Formula  Space group  Theory  Result
Zr2CuSb3  P-4m2  r2SCAN meta-GGA  cell volume V 133.1 Å³; number of formula units Z 1
SrPdIn₃Ga  Cm  r2SCAN meta-GGA  cell volume V (24 atoms) 562.7 Å³; volume per atom 23.44 Å³